Calculations on Ga3Se4 (P-43m) with r²SCAN+rVV10 yield a formation energy relative to the convex hull of 141 meV/atom, an atomisation energy per atom of 3.39 eV per atom, a density of states at the Fermi level of 0.36 per eV per atom, an unrenormalised electronic heat capacity coefficient of 5.95 mJ/(mol K²) and a ρ$_{calc}$ of 4.93 g/cm^3.

With r²SCAN+rVV10, we obtain for MnNb2Se6 (C2/m) a formation energy relative to the convex hull of 61 meV/atom, an atomisation energy per atom of 4.53 eV per atom, a density of states at the Fermi level of 0.05 per eV per atom, an unrenormalised electronic heat capacity coefficient of 1.08 mJ/(mol K²) and a ρ$_{calc}$ of 5.92 g/cm^3.

With r²SCAN, we obtain for CaIn$_{5}$La$_{2}$Sc$_{2}$ (P4/mbm) a formation energy relative to the convex hull of 102 meV/atom, an atomisation energy per atom of 3.50 eV per atom, a density of states at the Fermi level of 0.68 per eV per atom, an unrenormalised electronic heat capacity coefficient of 16.1 mJ/(mol K²) and a ρ$_{calc}$ of 6.02 g/cm^3.

Calculations on BaO (F-43m) with r²SCAN yield a coefficient of linear expansion at 300 K averaged over the three principal axes of 3.413 10⁻⁶/K, an overall Grueneisen parameter (T = 300 K) of 0.372, an isobaric heat capacity at 300 K of 45.66 J/(mol K) and an entropy at 298.15 K of 69.10 J/(mol K). Experimentally, BaO (B1, Fm-3m) has a linear thermal expansion coefficient of 17.8 10⁻⁶/K (293 to 1148 K). Experimentally, BaO (Fm-3m) has a heat capacity of 47.78 J/(mol K). Experimentally, BaO (phase not stated) has a standard entropy of 16.8 cal/(mol K) (298 K, nonstoichiometric phase). Experimentally, BaO (rock salt, Fm-3m) has a Grüneisen parameter of 1.598 (296 K).